Rb$_2$CaZrO$_4$ [Pbcm] was studied in r2SCAN+rVV10, where its total spin moment equals 0.00 μB/formula unit.
Within r2SCAN+U, R-MnO$_2$ is found to have a total spin moment of 0.00 μB/formula unit.
Na$_8$Tl$_7$Ni$_8$FeF$_{48}$ [P312] was studied in HSE06 hybrid DFT (remark: the magnetic order is undecided), where its total spin moment equals 3.00 μB/formula unit.
Within r2SCAN meta-GGA, Sc3RuSi3 [Pnma] is found to have a total spin moment of 0.00 μB/formula unit.
Within r2SCAN meta-GGA, W$_7$C$_3$ [P6$_3$] is found to have a total spin moment of 0.00 μB/formula unit.
Within HSE06 hybrid DFT, TaFeRh$_2$ [P4/mmm] is found to have a total spin moment of 2.85 μB/formula unit.
Within DFT (PBE), Zr$_3$Si$_6$C$_6$N$_4$ [P$\bar{3}$m1] is found to have a total spin moment of 0.00 μB/formula unit.
Within r2SCAN+U, Mn$_2$FeCl$_6$ [P$\bar{4}$2$_1$m] (remark: the magnetic order is undecided) is found to have a total spin moment of 0.00 μB/formula unit.
Within r2SCAN meta-GGA, Cs$_4$Re$_2$O$_9$ [P2$_1$] is found to have a total spin moment of 0.00 μB/formula unit.
Within r2SCAN+rVV10, In$_3$PTe$_2$Se [Pmn2$_1$] is found to have a total spin moment of 0.00 μB/formula unit.
Within DFT (PBEsol), CoGeF$_4$ [Pmn2$_1$] (remark: another spin order may be lower) is found to have a total spin moment of 3.0 μB/formula unit.
Within DFT (PBE), Mg2LaNiCu8 [P63/mmc] is found to have a total spin moment of 0.00 μB/formula unit.
AgAlS$_2$ [R$\bar{3}$m] was studied in r2SCAN+rVV10, where its total spin moment equals 0.00 μB/formula unit.
ZrTi2WN6 [Pmm2] was studied in r2SCAN meta-GGA, where its total spin moment equals 0.00 μB/formula unit.
Within DFT (PBE), Ti$_5$Fe$_3$NiSb$_4$ [R3m] (remark: another spin order may be lower) is found to have a total spin moment of 2.00 μB/formula unit.
In$_2$BiTe [P$\bar{3}$m1] was studied in r2SCAN+rVV10, where its total spin moment equals 0.00 μB/formula unit.